Q: What does HSE06 give for iron at an interstitial site in non-crystalline Si–N (42.9 at.% Si and 57.1 at.% N) (remark: this method missed its lab check in oxides; a learned potential made the glass; only 2 of 6 sites gave a value)?
A: The standard deviation over sites of the vertical level above valence band (charge +1 to 0) is 0.16 eV.